{"compound": "YFe2Co2", "space_group": "I4/mmm", "method": "r2SCAN+SOC", "spin-only magnetisation [T]": 1.19}
{"compound": "tetragonal CaCoMnSi2", "space_group": "#119", "method": "r2SCAN+SOC", "spin-only magnetisation [T]": 0.36}